First-principles data

Q: What does r2SCAN+rVV10 give for TlCu2Se2 in I4/mmm?
A: The unit-cell volume is 206.7 Å³ and the number of formula units Z is 2.

Q: What does r²SCAN give for ZnBeTe2 in P-4m2?
A: The unit-cell volume is 306.5 Å³ and the number of atoms in the cell is 12.